Computed values

Ba3In2P4 [C2/c], P_In; r2SCAN+rVV10 with HSE06 band edges; (+2/0) charge transition level above the VBM: 0.53 eV; (+2/0) charge transition level below the CBM: 1.29 eV; (0/-2) charge transition level above the VBM: 1.37 eV; (0/-2) charge transition level below the CBM: 0.45 eV